DFT results

compound  space group  theory  DOS at E_F [per eV per atom]
AlPrPt  Pnma  DFT (r2SCAN)  0.60
YAuGa3  I-4m2  DFT (r2SCAN)  0.18
NiPt6V  P4/mmm  DFT (r2SCAN)  1.00
Hf3NPt  Cmcm  DFT (r2SCAN)  0.43
OPdTi3  Cmcm  DFT (r2SCAN)  0.69
Co2P12Re5  Pnnm  DFT (r2SCAN)  0.24
Ag2BrCl3Cu  R-3m  r²SCAN+U  0.67
Fe6TiV5  Cmmm  DFT (r2SCAN)  0.69